DFT results

We ran DFT-r2SCAN on L12 Mn3Ir (Pm-3m) and found that its Mn spin magnetic moment m_s is 3.75 μ_B. When Mn3Ir (Pm-3m) is measured, the ordered moment is 2.6 μB (L12 (AuCu3 type), for Mn). When pyrite-type manganese diselenide is calculated with DFT-r2SCAN, the Mn spin magnetic moment m_s is 4.34 μ_B. Experimentally, it has an ordered moment of 5 μB (cubic, for Mn, 4.2 K).